Computed values

1. tetragonal AgZn2AlO4 (I-42m, #121): SevenNet-0 (machine-learned potential) unit cell volume (16 atoms) 203.7 Å³
2. monoclinic Ca3BiMn4O12 (Pm, #6): r2SCAN unit cell volume 213.8 Å³, number of formula units Z 1
3. In2NAs (P3m1): PBE unit cell volume (4 atoms) 89.08 Å³
4. Tl2InBi3 (P-3m1): PET-OMat-S (machine-learned potential) unit cell volume 189.1 Å³, number of atoms in the cell 6